First-principles data

| crystal | space group | system | theory | remark | result |
|---|---|---|---|---|---|
| Mn3Bi2Se2 | C2/m | - | r²SCAN | - | principal EFG component Vzz at the Se site 2.92 ×10²¹ V/m²; EFG asymmetry parameter η at the Se site 0.27 |
| tetragonal Cu₂ScSb₂O₄Se₂ | I4/mmm, No. 139 | - | r²SCAN+rVV10 | metallic, and in good metals electrons carry most of the heat | K/G 1.63; compressional wave velocity 4.82 km s⁻¹; shear sound velocity 2.80 km s⁻¹; average elastic wave velocity vm 3.11 km s⁻¹; Debye characteristic temperature 375 K; κ_min 0.95 W/(m·K) |
| orthorhombic La₄BiSbO₄ | Cmmm, No. 65 | - | HISS | - | average DOS within approximately ±0.4 eV of the Fermi level 0.136 states/eV per atom; frequency of the highest optical mode at Γ in the computed cell 549.8 cm⁻¹ |
| tetragonal LaRuPdGe₂ | I4̄m2, No. 119 | - | r²SCAN | - | average Bader volume of La 21.5 Å3; average Bader volume of Ru 19.2 Å3; average Bader volume of Pd 18.6 Å3; average Bader volume of Ge 17.8 Å3 |
| monoclinic SrAuScSe₃ | P2₁/m, No. 11 | CB electrons | r²SCAN+SOC | The undoped crystal's own electrons and holes change the coefficient by 10 μV/K or more up to 10¹⁹ per cm³ at 300 K, up to 10²⁰ at 600 K and up to 10²⁰ at 900 K, and the second set's often at heavier doping and lower temperature too. Those values hang on the gap, and on giving electrons and holes the same relaxation time. r2SCAN usually makes a gap too narrow. HSE06 gives these bands a gap of 0.50 eV | peak relaxation-time-normalized power factor at 300 K with S at least 100 μV K⁻¹ in absolute value 4.0 ×10¹⁰ W/(m K² s) |
| tetragonal LaPd₂SnSb | P4/nmm, No. 129 | - | r²SCAN | - | volume 23 Å3/atom |
| ZrTaZn4 | F-43m | - | MACE-MPA-0 (machine-learned potential) | - | lowest zone-center optical phonon frequency (negative if imaginary) 88.50 cm⁻¹ |
| cubic rubidium hexachloroplatinate(IV) | Fm3̄m, No. 225 | hole transport | r²SCAN+SOC | - | thermopower at 300 K for a doping level of 1e+18 cm⁻³ 733 uV/K; thermopower at 300 K for a doping level of 1e+19 cm⁻³ 535 uV/K; thermopower at 300 K for a doping level of 1e+20 cm⁻³ 337 uV/K; thermopower at 300 K for a doping level of 1e+21 cm⁻³ 143 uV/K |
| monoclinic iron orthotantalate | P2/c, No. 13 | temp. 600 K | r²SCAN+U | - | size of cubic forces relative to harmonic forces in per cent for classical thermal motion 20; four-phonon share of heat-carrying phonon scattering in per cent 8; percentage contribution of tunneling to thermal conductivity 15 |
| orthorhombic RuRh | Pmma, No. 51 | - | MACE-MPA-0 (machine-learned potential) | - | volume 14 Å3/atom |
| ReO3-type aluminum trifluoride | - | CB electrons | HSE06+SOC | - | thermopower at 900 K for a doping level of 1e+18 cm⁻³ -561 uV/K; thermopower at 900 K for a doping level of 1e+19 cm⁻³ -364 uV/K; thermopower at 900 K for a doping level of 1e+20 cm⁻³ -178 uV/K |
| monoclinic platinum(IV) pyrophosphate | P2₁/c, No. 14 | neutral oxygen vacancy (V_O), 4e site (0.28, 0.6, 0.6), under O-rich conditions | r²SCAN | - | formation energy E_f 3.2 eV |